formula  symmetry  system  method  remark  result
silver(I) nitrite  #44  positive charge carriers (holes)  HSE06 with spin–orbit coupling  -  (S²σ/τ)_max at room temperature 16 ×10¹⁰ W/(m K² s); (S²σ/τ)_max at T = 600 K 46 ×10¹⁰ W/(m K² s); (S²σ/τ)_max at T = 900 K 72 ×10¹⁰ W/(m K² s)
Hf1 Pb1 S3  #62  conduction electrons  r2SCAN with spin–orbit coupling  -  maximum power factor per unit relaxation time (PF/τ) for Seebeck magnitudes ≥ 100 μV/K at room temperature 14 ×10¹⁰ W/(m K² s)
As1 La1 Te1  #62  conduction electrons  r2SCAN with spin–orbit coupling  The undoped crystal's own electrons and holes change the coefficient by 10 μV/K or more up to 10¹⁸ per cm³ at 300 K, up to 10¹⁹ at 600 K and up to 10²⁰ at 900 K, and the second set's often at heavier doping and lower temperature too. Those values hang on the gap, and on giving electrons and holes the same relaxation time. r2SCAN usually makes a gap too narrow. HSE06 gives these bands a gap of 0.39 eV  (S²σ/τ)_max at room temperature 5.5 ×10¹⁰ W/(m K² s); (S²σ/τ)_max at T = 600 K 15 ×10¹⁰ W/(m K² s); (S²σ/τ)_max at T = 900 K 26 ×10¹⁰ W/(m K² s)
matlockite (lead chloride fluoride)  #129  conduction electrons  r2SCAN with spin–orbit coupling  -  maximum power factor per unit relaxation time (PF/τ) for Seebeck magnitudes ≥ 100 μV/K at room temperature 3.1 ×10¹⁰ W/(m K² s); maximum power factor per unit relaxation time (PF/τ) for Seebeck magnitudes ≥ 100 μV/K at 600 K 27 ×10¹⁰ W/(m K² s)
SrGaNbO5  C2/c  electrons  HSE06 with spin–orbit coupling  -  maximum power factor per unit relaxation time (PF/τ) for Seebeck magnitudes ≥ 100 μV/K at room temperature 8.7 ×10¹⁰ W/(m K² s)
barium tungsten oxide-II  -  positive charge carriers (holes)  HSE06 with spin–orbit coupling  The holes are so heavy that they may hop rather than move in bands, which the calculation assumes  (S²σ/τ)_max at room temperature 3.7 ×10¹⁰ W/(m K² s)
As5 Ba8 F1  #82  positive charge carriers (holes)  HSE06 with spin–orbit coupling  -  (S²σ/τ)_max at room temperature 5.8 ×10¹⁰ W/(m K² s); (S²σ/τ)_max at T = 600 K 13 ×10¹⁰ W/(m K² s); (S²σ/τ)_max at T = 900 K 16 ×10¹⁰ W/(m K² s)
In2 P2 Sr1  #194  positive charge carriers (holes)  r2SCAN with spin–orbit coupling  The undoped crystal's own electrons and holes change the coefficient by 10 μV/K or more up to 10¹⁸ per cm³ at 900 K, and the second set's often at heavier doping and lower temperature too. Those values hang on the gap, and on giving electrons and holes the same relaxation time. r2SCAN usually makes a gap too narrow. HSE06 gives these bands a gap of 1.03 eV  (S²σ/τ)_max at room temperature 3.0 ×10¹⁰ W/(m K² s); (S²σ/τ)_max at T = 600 K 7.6 ×10¹⁰ W/(m K² s); (S²σ/τ)_max at T = 900 K 12 ×10¹⁰ W/(m K² s)
Al1 Bi1 O3  #54  conduction electrons  HSE06 with spin–orbit coupling  -  (S²σ/τ)_max at T = 600 K 7.0 ×10¹⁰ W/(m K² s); (S²σ/τ)_max at T = 900 K 12 ×10¹⁰ W/(m K² s)
As1 Au1 Ba2  #225  positive charge carriers (holes)  r2SCAN with spin–orbit coupling  The undoped crystal's own electrons and holes change the coefficient by 10 μV/K or more up to 10¹⁸ per cm³ at 600 K and up to 10¹⁹ at 900 K, and the second set's often at heavier doping and lower temperature too. Those values hang on the gap, and on giving electrons and holes the same relaxation time. r2SCAN usually makes a gap too narrow. HSE06 gives these bands a gap of 0.86 eV  (S²σ/τ)_max at room temperature 43 ×10¹⁰ W/(m K² s); (S²σ/τ)_max at T = 600 K 100 ×10¹⁰ W/(m K² s); (S²σ/τ)_max at T = 900 K 150 ×10¹⁰ W/(m K² s)
AgGaSnTe4  I-4  electrons  r2SCAN with spin–orbit coupling  The undoped crystal's own electrons and holes change the coefficient by 10 μV/K or more up to 10¹⁹ per cm³ at 900 K, and the second set's often at heavier doping and lower temperature too. Those values hang on the gap, and on giving electrons and holes the same relaxation time. r2SCAN usually makes a gap too narrow. HSE06 gives these bands a gap of 0.96 eV  (S²σ/τ)_max at room temperature 6.0 ×10¹⁰ W/(m K² s); (S²σ/τ)_max at T = 600 K 18 ×10¹⁰ W/(m K² s); (S²σ/τ)_max at T = 900 K 28 ×10¹⁰ W/(m K² s)
As2 Ba1 O8 Si1  #12  positive charge carriers (holes)  r2SCAN with spin–orbit coupling  -  (S²σ/τ)_max at room temperature 17 ×10¹⁰ W/(m K² s); (S²σ/τ)_max at T = 600 K 29 ×10¹⁰ W/(m K² s); (S²σ/τ)_max at T = 900 K 35 ×10¹⁰ W/(m K² s)
Li4MoO5  P-1  holes  HSE06 with spin–orbit coupling  -  (S²σ/τ)_max at room temperature 19 ×10¹⁰ W/(m K² s); (S²σ/τ)_max at T = 600 K 24 ×10¹⁰ W/(m K² s); (S²σ/τ)_max at T = 900 K 24 ×10¹⁰ W/(m K² s)
Ag1 S1 Se1 Y1  #4  positive charge carriers (holes)  r2SCAN with spin–orbit coupling  -  (S²σ/τ)_max at room temperature 3.0 ×10¹⁰ W/(m K² s); (S²σ/τ)_max at T = 600 K 13 ×10¹⁰ W/(m K² s); (S²σ/τ)_max at T = 900 K 30 ×10¹⁰ W/(m K² s)
Nb3S5  P1  electrons  r2SCAN with spin–orbit coupling  The undoped crystal's own electrons and holes change the coefficient by 10 μV/K or more up to 10²⁰ per cm³ at 300 K, up to 10²¹ at 600 K and up to 10²¹ at 900 K, and the second set's often at heavier doping and lower temperature too. Those values, of which some even have their sign reversed, hang on the overlap, and on giving electrons and holes the same relaxation time. r2SCAN can close a real gap. HSE06 gives these bands no gap  (S²σ/τ)_max at room temperature 6.2 ×10¹⁰ W/(m K² s); (S²σ/τ)_max at T = 600 K 5.8 ×10¹⁰ W/(m K² s); (S²σ/τ)_max at T = 900 K 1.8 ×10¹⁰ W/(m K² s)
Be1 Mg1 S2  #122  positive charge carriers (holes)  r2SCAN with spin–orbit coupling  -  (S²σ/τ)_max at room temperature 19 ×10¹⁰ W/(m K² s); (S²σ/τ)_max at T = 600 K 51 ×10¹⁰ W/(m K² s); (S²σ/τ)_max at T = 900 K 71 ×10¹⁰ W/(m K² s)
TlCuPS3  P21/c  electrons  r2SCAN with spin–orbit coupling  -  maximum power factor per unit relaxation time (PF/τ) for Seebeck magnitudes ≥ 100 μV/K at room temperature 3.3 ×10¹⁰ W/(m K² s)
C14H6AgN7O3  #8  conduction electrons  HSE06 with spin–orbit coupling  -  (S²σ/τ)_max at room temperature 10 ×10¹⁰ W/(m K² s); (S²σ/τ)_max at T = 600 K 15 ×10¹⁰ W/(m K² s); (S²σ/τ)_max at T = 900 K 15 ×10¹⁰ W/(m K² s)
Ga1 S5 Sc1 Sr2  #36  positive charge carriers (holes)  HSE06 with spin–orbit coupling  -  (S²σ/τ)_max at room temperature 6.8 ×10¹⁰ W/(m K² s); (S²σ/τ)_max at T = 600 K 16 ×10¹⁰ W/(m K² s); (S²σ/τ)_max at T = 900 K 25 ×10¹⁰ W/(m K² s)
O7 Ti2 Zn3  #36  conduction electrons  r2SCAN with spin–orbit coupling  -  (S²σ/τ)_max at room temperature 23 ×10¹⁰ W/(m K² s); (S²σ/τ)_max at T = 600 K 44 ×10¹⁰ W/(m K² s); (S²σ/τ)_max at T = 900 K 51 ×10¹⁰ W/(m K² s)
Al3O3N  R-3m  holes  r2SCAN with spin–orbit coupling  -  (S²σ/τ)_max at room temperature 30 ×10¹⁰ W/(m K² s); (S²σ/τ)_max at T = 600 K 70 ×10¹⁰ W/(m K² s); (S²σ/τ)_max at T = 900 K 91 ×10¹⁰ W/(m K² s)
orthorhombic La2TiO5  -  positive charge carriers (holes)  r2SCAN with spin–orbit coupling  -  (S²σ/τ)_max at room temperature 14 ×10¹⁰ W/(m K² s); (S²σ/τ)_max at T = 600 K 16 ×10¹⁰ W/(m K² s); (S²σ/τ)_max at T = 900 K 16 ×10¹⁰ W/(m K² s)
Hg2ZnS3  P3m1  holes  r2SCAN with spin–orbit coupling  The undoped crystal's own electrons and holes change the coefficient by 10 μV/K or more up to 10¹⁹ per cm³ at 600 K and up to 10¹⁹ at 900 K, and the second set's often at heavier doping and lower temperature too. Those values, of which some even have their sign reversed, hang on the gap, and on giving electrons and holes the same relaxation time. r2SCAN usually makes a gap too narrow. HSE06 gives these bands a gap of 0.97 eV  (S²σ/τ)_max at room temperature 9.2 ×10¹⁰ W/(m K² s); (S²σ/τ)_max at T = 600 K 20 ×10¹⁰ W/(m K² s); (S²σ/τ)_max at T = 900 K 33 ×10¹⁰ W/(m K² s)
O7 Rb6 Si2  #14  positive charge carriers (holes)  r2SCAN with spin–orbit coupling  The holes are so heavy that they may hop rather than move in bands, which the calculation assumes  (S²σ/τ)_max at room temperature 5.4 ×10¹⁰ W/(m K² s)
P2 Pt1 Si3  #1  conduction electrons  HSE06 with spin–orbit coupling  -  maximum power factor per unit relaxation time (PF/τ) for Seebeck magnitudes ≥ 100 μV/K at room temperature 3.7 ×10¹⁰ W/(m K² s)
LaP5  P21/m  holes  HSE06 with spin–orbit coupling  -  (S²σ/τ)_max at room temperature 6.8 ×10¹⁰ W/(m K² s); (S²σ/τ)_max at T = 600 K 19 ×10¹⁰ W/(m K² s); (S²σ/τ)_max at T = 900 K 28 ×10¹⁰ W/(m K² s)
Bi2SnSe4  R-3m  holes  r2SCAN with spin–orbit coupling  The undoped crystal's own electrons and holes change the coefficient by 10 μV/K or more up to 10¹⁹ per cm³ at 300 K, up to 10²⁰ at 600 K and up to 10²⁰ at 900 K, and the second set's often at heavier doping and lower temperature too. Those values hang on the gap, and on giving electrons and holes the same relaxation time. r2SCAN usually makes a gap too narrow. HSE06 gives these bands a gap of 0.20 eV  (S²σ/τ)_max at room temperature 41 ×10¹⁰ W/(m K² s); (S²σ/τ)_max at T = 600 K 80 ×10¹⁰ W/(m K² s); (S²σ/τ)_max at T = 900 K 88 ×10¹⁰ W/(m K² s)
Ag2 Ba1 Ge1 S1 Se3  #1  positive charge carriers (holes)  r2SCAN with spin–orbit coupling  The undoped crystal's own electrons and holes change the coefficient by 10 μV/K or more up to 10¹⁹ per cm³ at 900 K, and the second set's often at heavier doping and lower temperature too. Those values hang on the gap, and on giving electrons and holes the same relaxation time. r2SCAN usually makes a gap too narrow. HSE06 gives these bands a gap of 1.13 eV  (S²σ/τ)_max at room temperature 2.7 ×10¹⁰ W/(m K² s); (S²σ/τ)_max at T = 600 K 7.5 ×10¹⁰ W/(m K² s); (S²σ/τ)_max at T = 900 K 13 ×10¹⁰ W/(m K² s)
Ni1 Si1 Te1  #29  positive charge carriers (holes)  r2SCAN with spin–orbit coupling  The undoped crystal's own electrons and holes change the coefficient by 10 μV/K or more up to 10²¹ per cm³ at 300 K, up to 10²¹ at 600 K and up to 10²¹ at 900 K, and the second set's often at heavier doping and lower temperature too. Those values hang on the overlap, and on giving electrons and holes the same relaxation time. r2SCAN can close a real gap. HSE06 gives these bands no gap  (S²σ/τ)_max at room temperature 21 ×10¹⁰ W/(m K² s); (S²σ/τ)_max at T = 600 K 50 ×10¹⁰ W/(m K² s); (S²σ/τ)_max at T = 900 K 60 ×10¹⁰ W/(m K² s)
As1 Cd1 In1 S1  #160  positive charge carriers (holes)  r2SCAN with spin–orbit coupling  The undoped crystal's own electrons and holes change the coefficient by 10 μV/K or more up to 10¹⁸ per cm³ at 600 K and up to 10¹⁹ at 900 K, and the second set's often at heavier doping and lower temperature too. Those values, of which some even have their sign reversed, hang on the gap, and on giving electrons and holes the same relaxation time. r2SCAN usually makes a gap too narrow. HSE06 gives these bands a gap of 0.80 eV  (S²σ/τ)_max at room temperature 4.7 ×10¹⁰ W/(m K² s); (S²σ/τ)_max at T = 600 K 17 ×10¹⁰ W/(m K² s); (S²σ/τ)_max at T = 900 K 32 ×10¹⁰ W/(m K² s)
Ba2MgS3  Pnma  holes  r2SCAN with spin–orbit coupling  -  (S²σ/τ)_max at room temperature 5.7 ×10¹⁰ W/(m K² s); (S²σ/τ)_max at T = 600 K 12 ×10¹⁰ W/(m K² s); (S²σ/τ)_max at T = 900 K 16 ×10¹⁰ W/(m K² s)
Cl7 Cs3 Mg2  #139  positive charge carriers (holes)  HSE06 with spin–orbit coupling  The holes are so heavy that they may hop rather than move in bands, which the calculation assumes  (S²σ/τ)_max at room temperature 17 ×10¹⁰ W/(m K² s); (S²σ/τ)_max at T = 600 K 24 ×10¹⁰ W/(m K² s); (S²σ/τ)_max at T = 900 K 27 ×10¹⁰ W/(m K² s)